Calculated properties

* Ti₂ON₂ [P1, triclinic]: r²SCAN distance to the convex hull 59 meV atom⁻¹, cohesive energy per atom 6.49 eV atom⁻¹, density ρ 4.43 g/cc
* ordered Zr₀.₅Ti₀.₅O₂ [C2/m, monoclinic]: r²SCAN distance to the convex hull 72 meV atom⁻¹, cohesive energy per atom 7.09 eV atom⁻¹, density ρ 4.22 g/cc [experimental value: Zr0.5Ti0.5O2 (orthorhombic, Pbcn): density 5.15 g/cm³ (theoretical density from unit cell)]
* C₄H₁₆ClI₅N₈S₄ [P2₁/c, monoclinic]: r2SCAN+rVV10 distance to the convex hull 88 meV atom⁻¹, cohesive energy per atom 3.62 eV atom⁻¹, density ρ 2.67 g/cc, E_form (SOC) -0.265 eV atom⁻¹
* LiTl₂SrI₅ [Cmc2₁, orthorhombic]: r2SCAN+rVV10 distance to the convex hull 6 meV atom⁻¹, cohesive energy per atom 3.00 eV atom⁻¹, density ρ 5.48 g/cc, E_form (SOC) -1.224 eV atom⁻¹
* Er₂CrS₄ [Pca2₁, orthorhombic]: r²SCAN (remark: 4f levels left out) distance to the convex hull 24 meV atom⁻¹, density ρ 5.89 g/cc, total magnetization excluding 4f moments 0.00 μB per formula unit
* Cu₃Cr₄(PO₄)₆ [P1̄, triclinic]: r2SCAN+U distance to the convex hull 4 meV atom⁻¹, density ρ 4.06 g/cc
* Cs3KZn2Br8 [P-3m1]: r2SCAN+rVV10 distance to the convex hull 44 meV atom⁻¹, cohesive energy per atom 2.94 eV atom⁻¹, density ρ 3.81 g/cc
* Li4PdSnO6 [C2]: r²SCAN distance to the convex hull 0.0 meV atom⁻¹, cohesive energy per atom 4.31 eV atom⁻¹, density ρ 5.09 g/cc, E_form (SOC) -1.754 eV atom⁻¹
* RbTc₃Br₁₀ [C2/m, monoclinic]: r2SCAN+rVV10 distance to the convex hull 45 meV atom⁻¹, cohesive energy per atom 3.28 eV atom⁻¹, density ρ 4.85 g/cc
* Na3Y2MnS6 [C2/m]: r²SCAN distance to the convex hull 53 meV atom⁻¹, cohesive energy per atom 4.46 eV atom⁻¹, density ρ 3.20 g/cc
* IrBr₂Cl₆ [C2/c, monoclinic]: r2SCAN+rVV10 distance to the convex hull 54 meV atom⁻¹, cohesive energy per atom 2.42 eV atom⁻¹, density ρ 3.95 g/cc, E_form (SOC) -0.382 eV atom⁻¹
* Ac₂O₂Se [P3̄m1, trigonal]: r²SCAN distance to the convex hull 8 meV atom⁻¹, cohesive energy per atom 6.41 eV atom⁻¹, density ρ 8.10 g/cc, E_form (SOC) -3.352 eV atom⁻¹
* AgPuF₅ [C2/c, monoclinic]: r2SCAN+U distance to the convex hull 104 meV atom⁻¹, density ρ 7.38 g/cc
* C6H8Ag5N3O11S2 [C2/m]: r2SCAN+rVV10 distance to the convex hull 346 meV atom⁻¹, cohesive energy per atom 4.28 eV atom⁻¹, density ρ 3.99 g/cc
* MgI₂·H₂O [Pnma, orthorhombic]: r2SCAN+rVV10 distance to the convex hull 0.0 meV atom⁻¹, cohesive energy per atom 3.23 eV atom⁻¹, density ρ 3.85 g/cc, E_form (SOC) -1.183 eV atom⁻¹
* Fr₂AgAmBr₆ [Fm3̄m, cubic]: r2SCAN+rVV10 distance to the convex hull 0.0 meV atom⁻¹, density ρ 5.88 g/cc, E_form (SOC) -1.680 eV atom⁻¹